{"compound": "Eu₄N₂HBr", "space_group": "R-3m", "method": "r2SCAN meta-GGA", "theoretical band gap in the semiconducting spin channel [eV]": 2.60}